Computed values

crystal, symmetry, functional, remark, result
Pt₇RhO₁₅F, P3₁, B3LYP, -, ρ_calc 11.72 g/cm³; E_hull (compound itself excluded from the hull) 118 meV per atom
"melt-quenched amorphous Al₂O₃–ZrO₂–HfO₂ (38.9 mol% Al₂O₃, 54.2 mol% ZrO₂, 6.9 mol% HfO₂)", -, r²SCAN+rVV10, a learned potential made the glass, density d 4.53 g/cm³